Calculated properties

r2SCAN+D3(BJ) predicts that Sc2SSe2 [R3m] has a unit cell volume (hexagonal axes, 15 atoms) of 347.0 Å³.
PET-MAD-S 1.6 (machine-learned potential) gives Ti2NbMoC4 [P2/m] a unit cell volume of 83.80 Å³, a number of formula units Z of 1 and a volume per atom of 10.48 Å³.
BEEF-vdW predicts that YAu3 [Pmmn] has a unit cell volume (8 atoms) of 167.0 Å³.
r²SCAN gives KPaF6 [P-31c, no. 163] a unit cell volume of 420.8 Å³ and a number of atoms in the cell of 16.
r²SCAN predicts that MnCo2Ga8 [Cmmm] has a unit cell volume (22 atoms) of 356.2 Å³.
PBE gives wurtzite AlSb [P63mc] a unit cell volume (4 atoms) of 121.0 Å³.
r²SCAN predicts that Rb2ScInO4 [Pmma, no. 51] has a unit cell volume of 241.3 Å³ and a number of formula units Z of 2.
PBEsol+D3(BJ) predicts that SrCaNI [P-6m2, no. 187] has a unit cell volume (Z = 2) of 185.0 Å³.
r2SCAN+rVV10 gives Cs6SeCl4 [R-3c] a unit cell volume (hexagonal axes, Z = 6) of 2763 Å³ and a volume per atom of 41.86 Å³.
r²SCAN gives NaCa2C3H [P4/mbm, no. 127] a unit cell volume of 185.6 Å³ and a number of formula units Z of 2.
BEEF-vdW predicts that HgPbSn2Te4 [P2/m, no. 10] has a unit cell volume of 270.8 Å³ and a number of formula units Z of 1.
PBE gives As [Cmmm, no. 65] a unit cell volume of 86.88 Å³, a number of atoms in the cell of 4 and a volume per atom of 21.72 Å³.